* BiLaTl2Se4 in P2/m, no. 10: r2SCAN+rVV10 cell volume V 245.0 Å³, number of atoms in the cell 8, volume per atom 30.63 Å³
* Al5Cu5Y2 in Pmmm, no. 47: DFT-r2SCAN cell volume V 192.5 Å³, number of atoms in the cell 12
* Hg4S3Se in Pmn2_1, no. 31: PET-OMat-S (machine-learned potential) cell volume V 446.9 Å³, number of formula units Z 2
* MnAgCuSbS4 in I-4, no. 82: DFT-HSE06 cell volume V (16 atoms) 364.7 Å³, volume per atom 22.80 Å³